r2SCAN+U+rVV10 predicts that FeBrCl [Pmn21] has a maximal altermagnetic spin-splitting energy of 0.33 eV, a mean altermagnetic spin-splitting energy ⟨ΔE⟩ of 0.049 eV and a stabilization energy of the best altermagnetic state over the best non-altermagnetic state of 10.5 meV per magnetic atom. DFT (PBEsol) gives RbScP2O7 [No. 160] a magnetic moment of 0.00 μ_B/atom. DFT (r2SCAN) predicts that Nb5FeB2 [No. 140] has a volume of 14.2 Å3/atom. r2SCAN+U gives PdCrCl6 [No. 5] a mass density of 3.19 g/cm³ and an E_hull (compound itself excluded from the hull) of 15 meV per atom. DFT (r2SCAN) gives PtBe2 [No. 139] a mass density of 10.31 g/cm³, a crystal binding energy relative to isolated atoms of 4.76 eV/atom and a DOS at the Fermi level of 0.21 per eV per atom. DFT-LDA predicts that cubic barium fluoride (+3% uniaxial strain along [110], other dimensions held) (remark: doubtful) has a hole conductivity effective mass (directional harmonic mean) of 3.325 m_0. DFT (r2SCAN) predicts that Sc2GaN3 [No. 71] has a hole conductivity effective mass (directional harmonic mean) of 0.461 m_0. r2SCAN, from the optical spectrum gives PtAlSi [No. 62] a Drude plasma frequency of 6.26 eV.